First-principles data

Fe4(PO4)3(OH)3 (C2/c) / r2SCAN+U / magnetization M 0.0 μ_B/atom